Computed values

Crystal & Symmetry & Functional & Remark & Result \\
\hline
orthorhombic YFeO$_3$ & - & PBE+U & in its own antiferromagnetic order & total magnetic moment per formula unit 0.00 μB \\
Fe2CrVO6 & R3 & r²SCAN & - & total magnetic moment 0.00 μB/formula unit \\